crystal  functional  remark  log₁₀(doping limit/cm⁻³)
GaSb, doped with 10^18.4 cm⁻³ Be, grown at 630 °C with anion share 0.7  Ours   (r²SCAN)  in holes, at the solubility limit  20.47